Calculated properties

Task: estimate the DFT (r2SCAN) result for Ba3O9Sc4 (space group R-3).
Answer: electron polaron level below the CBM 1.22 eV, energy gain on self-trapping of an excess electron 0.34 eV and E_CBM − E_level for an electron self-trapped on scandium 1.22 eV